Formula, Symmetry, System, Method, Result
cubic Mg3P2, -, "N dopant on a P site (N_P), site 8a at 0 0 0", r2SCAN with HSE06 band edges, transition level above valence band (+1/0) 0.06 eV; transition level below conduction band (+1/0) 2.18 eV
RbRa2AtO6, "R-3, No. 148", -, r2SCAN, volume 18.9 Å³ per atom
4H-SiC, "P63mc, No. 186", P-Sc pair (P_C–Sc_Si), HSE06, transition level above valence band (+1/0) 0.30 eV; transition level below conduction band (+1/0) 2.84 eV
Cs2PaSeI5, "I4mm, No. 107", -, r2SCAN+rVV10, hole mass (in the ab plane) 2.5 m_e; hole mass (along c) 0.88 m_e